[r²SCAN] Mg2ZnSb2 in P3m1: formation energy relative to the convex hull = 19 meV/atom, cohesive energy = 2.34 eV/atom, D_calc = 4.81 g/cm3, spin-orbit-corrected formation energy per atom = -0.345 eV/atom